Calculated properties

Hf3ZrC2S2 (P3m1), neutral S-on-C antisite (next to 3 Hf and 3 Zr), 32-atom cell by r²SCAN → density of states within about 0.4 eV of the Fermi level 0.273 states/eV per atom
Ti$_2$S$_3$ (titanium sulfide) (R$\bar{3}$), Cl incorporated on the S sublattice, 1 of 18 replaced by PBEsol → density of states within about 0.4 eV of the Fermi level 0.613 states/eV per atom
Sn$_6$GeSi$_5$ (Pm) by LDA → density of states within about 0.4 eV of the Fermi level 0.077 states/eV per atom
Mg-Y-Rh compound MgY$_2$Rh$_3$ (P$\bar{3}$m1) by HSE06 → density of states within about 0.4 eV of the Fermi level 0.259 states/eV per atom
Ti-Au-Ga compound Ti$_6$AuGa$_5$ (Immm) by r²SCAN → density of states within about 0.4 eV of the Fermi level 0.784 states/eV per atom
Cu10AlIn (P-62m), +2% biaxial strain in the (0001) plane, other dimensions held by rMS-RPBEl → density of states within about 0.4 eV of the Fermi level 0.291 states/eV per atom
La2SbSe (Fd-3m) by PBEsol → density of states within about 0.4 eV of the Fermi level 0.448 states/eV per atom, energy relative to the R-3m order -0.813 meV/atom
Zr-Nb-Al compound ZrNbAl$_4$ (P6/mmm) by LDA → density of states within about 0.4 eV of the Fermi level 0.714 states/eV per atom, highest zone-centre vibration of the computed cell 403.7 cm⁻¹
La$_7$Bi$_3$N$_2$ (lanthanum bismuth nitride) (Cmmm) by BEEF-vdW → density of states within about 0.4 eV of the Fermi level 0.911 states/eV per atom
Zr3CuAu2Ga3Sn3 (P-1) by LDA → density of states within about 0.4 eV of the Fermi level 0.409 states/eV per atom
CuVO$_3$ (copper vanadium oxide) (Im$\bar{3}$), (111) biaxial strain, ε = +1.6% by TPSS → density of states within about 0.4 eV of the Fermi level 0.692 states/eV per atom
CuF$_3$ (copper fluoride) (Im$\bar{3}$) by r2SCAN+D4 → density of states within about 0.4 eV of the Fermi level 0.362 states/eV per atom
Nb-Ni-Al compound NbNi$_2$Al$_8$ (Immm) by r²SCAN (remark: doubtful: the average over energy may be far from the value at the Fermi level itself, and can even change the other way) → density of states within about 0.4 eV of the Fermi level 0.293 states/eV per atom
Ni2Si3 (P63/mmc) by BLYP → density of states within about 0.4 eV of the Fermi level 0.281 states/eV per atom
Y6CrIn2N3 (C2/m) by r²SCAN → density of states within about 0.4 eV of the Fermi level 0.518 states/eV per atom, spin polarisation near the Fermi level 2.74 %, highest zone-centre vibration of the computed cell 405.0 cm⁻¹, largest spin moment on one atom 4.586 μB, energy of mixing from Y2InN and Y2CrN in the R-3m structure -6.818 meV/atom
ScHfIrRh (F-43m) by r2SCAN+rVV10 → density of states within about 0.4 eV of the Fermi level 0.593 states/eV per atom
HfZrPt12Ag2 (I4/mmm) by LDA (VWN) → density of states within about 0.4 eV of the Fermi level 0.788 states/eV per atom
CdPbGeO$_4$ (Pmc2$_1$), (100) biaxial strain, ε = +1.6% by LAK → density of states within about 0.4 eV of the Fermi level 0.104 states/eV per atom
MgPd$_7$Sb$_2$As$_2$ (C2/m) by r2SCAN+SOC → density of states within about 0.4 eV of the Fermi level 0.427 states/eV per atom
Ca-Ni-Ga compound Ca$_3$Ni$_2$Ga$_3$ (P$\bar{1}$), neutral Ca monovacancy (14-fold site), simulation box of 32 atoms by HSE06 → density of states within about 0.4 eV of the Fermi level 0.441 states/eV per atom
Ni3Ti-type TiPt$_3$, Sr incorporated on the Ti sublattice (site 2 of 2), 1 of 12 replaced by PBEsol → density of states within about 0.4 eV of the Fermi level 0.482 states/eV per atom
Ag-Cu-Au compound Ag$_2$CuAu$_9$ (C2/m) by mBEEF → density of states within about 0.4 eV of the Fermi level 0.262 states/eV per atom
Pd-Au compound PdAu (Pmma), neutral Pd monovacancy, simulation box of 32 atoms by HSE06 → density of states within about 0.4 eV of the Fermi level 0.407 states/eV per atom
ScCo4Al (F-43m) by r²SCAN → density of states within about 0.4 eV of the Fermi level 0.914 states/eV per atom, spin polarisation near the Fermi level -47.10 %, largest spin moment on one atom 1.704 μB